Simulation summary

Task: estimate the r2SCAN meta-GGA result for CoNiSi (Pnma).
Answer: share of sunlight that a flat surface absorbs 43 %, transmittance of daylight through a film 10 nm thick 25 %, plasmonic quality −ε1/ε2 at 633 nm 0.00, reflectance at 633 nm 53 % and redness a* less yellowness b* -5.2